formula; symmetry; theory; result
RbNa2NiF5; P4/mbm, no. 127; PBE+U; volume of the unit cell (18 atoms) 271.6 Å³
MgBeSi2As4; I-4, no. 82; r2SCAN meta-GGA; "unit cell volume 338.6 Å³; number of atoms in the cell 16"